monoclinic ordered Ga0.2Al0.8N (P2_1) by r²SCAN+rVV10 -> shear elastic modulus 128 GPa, Young's modulus of elasticity 319 GPa
orthorhombic Y3GaN (Cmcm) by DFT-r2SCAN -> shear elastic modulus 58.2 GPa, Young's modulus of elasticity 142 GPa, Poisson's ratio 0.22, crystallographic density D_x 5.41 g cm⁻³, bulk modulus B 86.1 GPa, A_U 0.06
hexagonal YHf2Zn6 (P6/mmm) by DFT-r2SCAN -> shear elastic modulus 67.5 GPa, Young's modulus of elasticity 167 GPa, Poisson's ratio 0.23, crystallographic density D_x 8.87 g cm⁻³, bulk modulus B 103 GPa, A_U 0.27
BaAg(SO4)2 (C2/m) by DFT-r2SCAN -> shear elastic modulus 16.3 GPa, Young's modulus of elasticity 43.5 GPa, Poisson's ratio 0.34, crystallographic density D_x 4.01 g cm⁻³, bulk modulus B 34.5 GPa, A_U 4.2
Sc16Cu32Ga15N (Im-3m) by DFT-PBEsol -> shear elastic modulus 37 GPa, Young's modulus of elasticity 100 GPa
Ho13Cr5Sb6O42 (C2/m) by r²SCAN+U -> shear elastic modulus 107 GPa, Young's modulus of elasticity 270 GPa
triclinic CuMgP2O7 (P-1) by r²SCAN+U -> shear elastic modulus 64 GPa, Young's modulus of elasticity 163 GPa
tetragonal perovskite BiCoO3 by r²SCAN+U -> shear elastic modulus 39.2 GPa, Young's modulus of elasticity 102 GPa, Poisson's ratio 0.31, crystallographic density D_x 7.95 g cm⁻³, bulk modulus B 82.4 GPa, A_U 2.0
tetragonal LiBa2ScO4 (P4/mmm) by DFT-r2SCAN -> shear elastic modulus 25 GPa, Young's modulus of elasticity 69 GPa
tetragonal NbSiO4 (I4_1/amd) by DFT-r2SCAN -> shear elastic modulus 86.8 GPa, Young's modulus of elasticity 230 GPa, Poisson's ratio 0.32, crystallographic density D_x 4.80 g cm⁻³, bulk modulus B 210 GPa, A_U 6.2
hexagonal ordered MnSb0.75As0.25 (P-6m2) by DFT-r2SCAN -> shear elastic modulus 32.6 GPa, Young's modulus of elasticity 81.5 GPa, Poisson's ratio 0.25, crystallographic density D_x 6.63 g cm⁻³, bulk modulus B 52.7 GPa, A_U 0.47
CeMg(PO4)2 (I-4m2) by r²SCAN+rVV10 -> shear elastic modulus 54 GPa, Young's modulus of elasticity 143 GPa
orthorhombic Ca3In2O6 (Pmc2_1) by DFT-r2SCAN -> shear elastic modulus 60 GPa, Young's modulus of elasticity 156 GPa
monoclinic MgTi5O10 (P2_1/m) by DFT-r2SCAN -> shear elastic modulus 73 GPa, Young's modulus of elasticity 193 GPa
rhombohedral Mg4Pd5Sn6 (R3m) by DFT-r2SCAN -> shear elastic modulus 29.8 GPa, Young's modulus of elasticity 80.2 GPa, Poisson's ratio 0.35, crystallographic density D_x 7.02 g cm⁻³, bulk modulus B 86.9 GPa, A_U 0.02
tetragonal Sc2MgZrO (P4/mmm) by DFT-r2SCAN -> shear elastic modulus 62.4 GPa, Young's modulus of elasticity 155 GPa, Poisson's ratio 0.24, crystallographic density D_x 4.10 g cm⁻³, bulk modulus B 101 GPa, A_U 0.18